Task: estimate the HSE06 result for Y2P4O13 (space group C2221, No. 20).
Answer: calculated energy band gap 7.6 eV

Q: What does r2SCAN+rVV10 give for BaYbCdSbP (space group Cmc21, No. 36)?
A: The CIELAB lightness L* is 67, the redness (a*) is -1, the b* (CIELAB color) is -4 and the C* value in CIELAB color space is 4.

Q: What does r2SCAN give for ordered CdTe0.75Se0.25 (space group P-43m, No. 215)?
A: The highest Γ-point phonon frequency of the simulation cell is 162.5 cm-1 and the energy of mixing ΔE_mix (reference states: CdTe and CdSe, both in space group F-43m) is 10.70 meV atom⁻¹.

Q: What does PBEsol give for the Fe-Cu-Al compound FeCu2Al4 (space group I4/mmm, No. 139)?
A: The enthalpy of formation is -0.3 eV/atom.

Q: What does BEEF-vdW give for lanthanum copper germanide (LaCu3Ge) (space group Cm, No. 8)?
A: The mean density of states in a window of roughly ±0.2 eV centred on EF is 0.607 states/eV per atom.

Task: estimate the HSE06+SOC result for p-type transport in potassium scandium fluoride (KSc2F7) (space group Cmmm, No. 65) (remark: The holes are so heavy that they may hop rather than move in bands, which the calculation assumes).
Answer: maximum S²σ/τ at 300 K 18 ×10¹⁰ W/(m K² s), maximum S²σ/τ at 600 K 22 ×10¹⁰ W/(m K² s) and maximum S²σ/τ at 900 K 22 ×10¹⁰ W/(m K² s)

Task: estimate the HSE06 result for Cu2Zn3(AsO4)4 (space group P1, No. 1).
Answer: calculated min. direct gap 2.13 eV and calculated E_gap with SO coupling 2.09 eV

Q: What does r2SCAN give for nickel germanide (Ni3Ge4) (space group C2/m, No. 12)?
A: The electron–phonon coupling constant λ is 0.41, the percentage of the electron-phonon coupling constant λ from the three lowest branches is 31 %, the superconducting transition temperature is 0.35 K, the Tc^aniso is 0.45 K, the Tc^McMillan is 0.41 K and the Tc^AD is 0.42 K.

Task: estimate the HISS result for cesium zinc silicide (Cs2ZnSi) (space group Cmcm, No. 63).
Answer: calculated energy band gap 1.0 eV

Q: What does a photovoltaic cell's simulation (drift-diffusion, with HSE06's gap and AMSET on r2SCAN's bands) give for copper cadmium gallium sulfide (CuCdGaS3) (space group I-42d, No. 122) (light: lamp, lifetime: 1, gap: HSE06, bands: semilocal)?
A: The power conversion efficiency under lamp illumination is 21.5 %, the PV cell open circuit voltage under lamp irradiation is 0.94 V, the Jsc/Pin under the lamp is 292 mA/W and the fill factor under lamp illumination is 78 %.

Task: estimate the r2SCAN with HSE06 band edges result for Li on the Ca site (Li_Ca) in grossite CaAl4O7.
Answer: number of unpaired electrons in the 0 charge state 1 and number of unpaired electrons in the -1 charge state 0.00

Q: What does r2SCAN give for strontium erbium sulfide (SrEr2S4) (space group Pnma, No. 62) (at T = 600 K)?
A: The lattice thermal conductivity along the a axis is 0.88 W/m·K, the LTC along the b-axis is 2.0 W/m·K and the c-axis phonon thermal conductivity kph is 1.1 W/m·K.

Q: What does r2SCAN give for a substitutional Zn atom (Zn_Au) in bcc Au (site fraction 1/54)?
A: The substitution energy E_sub is -0.4 eV.

Task: estimate the r2SCAN result for calcium magnesium iridium germanide (CaMgIrGe2) (space group I-4m2, No. 119).
Answer: absorption cross section per particle volume (C_abs/V) for a small sphere immersed in water, 400 to 700 nm 19 μm²/μm³ and absorption cross section per particle volume (C_abs/V) for a small sphere immersed in water, 700 to 1350 nm 8.8 μm²/μm³

Q: What does r2SCAN give for Mg2SnGeN4 (space group Pmn21, No. 31)?
A: The enthalpy of formation is -0.6 eV/atom.

Task: estimate the r2SCAN result for BaZnOS (space group Cmcm) (at 600 K).
Answer: κL 1.7 W/m·K, lattice thermal conductivity without isotope scattering 1.7 W/m·K, κL at 100 nm grain size 1.3 W/m·K, lattice contribution to the thermal diffusivity 0.81 mm²/s, isochoric heat capacity Cv 2.06 MJ/(m³ K) and anharmonic phonon linewidth as a percentage of phonon frequency (weighted by heat capacity) 7.8

Task: estimate the PET-OMat-S (machine-learned potential) result for the Ni-Sn-Pb compound Ni6SnPb (space group Cmmm, No. 65).
Answer: shear modulus (VRH average) 47.24 GPa, Hill-averaged Young's modulus 128.3 GPa, highest Γ-point phonon frequency of the simulation cell 247.6 cm-1, energy of mixing ΔE_mix (reference states: Ni3Sn and Ni3Pb, both in space group I4/mmm) 2.384 meV atom⁻¹, Poisson's ratio νH in the Hill approximation 0.358 and longitudinal sound velocity vl (polycrystalline) 4.500 km/s

Q: What does r2SCAN give for the Mg-Rh-Ga compound Mg4RhGa (space group I4/mcm, No. 140)?
A: The width of the photon-energy range with hyperbolic dispersion is 0.00 eV and the ⟨ε2^inter⟩ (800–2500 nm) is 35.

Q: What does r2SCAN give for AgSc(SeO4)2 (space group C2/m, No. 12)?
A: The dimensionless Fröhlich coupling strength for electrons is 2.78, the binding energy of the electron polaron is 136 meV, the electron polaron mass is 0.98 m_0, the hole Fröhlich coupling constant is 7.35 and the average longitudinal optical (LO) phonon energy is 47 meV.

Q: What does r2SCAN+rVV10 give for niobium nickel selenide (NbNi3Se5) (space group Pmn21, No. 31)?
A: The highest magnetic moment on any atom is 1.01 μ_B, the saturation magnetization is 0.00 T and the spin polarization ratio at the Fermi energy (absolute value) is 0.00 %.

Task: estimate the HSE06 result for CdSiPBi (space group I212121).
Answer: calculated energy band gap 0.4 eV

Task: estimate the r2SCAN+rVV10 result for C7H11N3O2S (space group P-1, No. 2).
Answer: distance to the convex hull 323 meV atom⁻¹, cohesive energy (E_coh) 4.40 eV/atom and density ρ 1.50 g/cc

Task: estimate the r2SCAN result for SrCuZnSi2 (space group I-4m2) (remark: metallic, and in good metals electrons carry most of the heat).
Answer: bulk/shear modulus ratio 1.33, P-wave velocity VP 5.73 km/s, sound velocity vT (shear mode) 3.51 km/s, average sound velocity 3.88 km/s, Debye temperature 441 K and minimal lattice thermal conductivity (k_min) 1.0 W/m·K

Q: What does HSE06 give for the melilite-type Be2Y2SiO7(100) surface (3.6 Å thin film)?
A: The calculated energy band gap is 5.3 eV.

Task: estimate the r2SCAN result for Y2(CN2)3 (space group C2/m, No. 12).
Answer: mass-specific heat capacity at 300 K 0.606 kJ/(kg K)

Q: What does r2SCAN give for KLi6TaO6 (space group R-3m) (at 600 K)?
A: The lattice thermal conductivity along the a axis is 3.5 W/m·K, the LTC along the b-axis is 3.5 W/m·K and the c-axis phonon thermal conductivity kph is 3.7 W/m·K.

Task: estimate the r2SCAN result for the Ba-Ni-Pd-Au compound Ba6NiPdAu2 (space group R3, No. 146).
Answer: ρλ figure of merit along the worst transport axis 65.6 ×10⁻¹⁶ Ω m²

Task: estimate the r2SCAN result for monoclinic GaAlO3 (space group C2/m, No. 12).
Answer: B0 193 GPa

Q: What does MACE-MPA-0 (machine-learned potential) give for CN (space group Pnnm, No. 58) ((010) in-plane biaxial strain of +1.6%)?
A: The strain energy is 8.059 meV atom⁻¹ and the average of the two in-plane principal stresses (tension taken as positive) is 12.62 GPa.

Q: What does r2SCAN give for the Nb–InP(100) interface?
A: The γ_int is -0.581 J/m².

Task: estimate the r2SCAN+rVV10 result for BaGa2Se4 (space group I422) (at 300 K).
Answer: median mean free path Λ of thermal energy carriers 21 nm, median velocity of the phonons responsible for heat conduction 1.8 km/s and τ_median of heat-conducting phonons 12 ps

Task: estimate the r2SCAN+U+rVV10 result for rubidium lead vanadium chloride (RbPb2VCl8) (space group P2/m, No. 10).
Answer: distance to the convex hull 105 meV atom⁻¹, density ρ 3.92 g/cc and DFT+SOC formation energy -1.439 eV/atom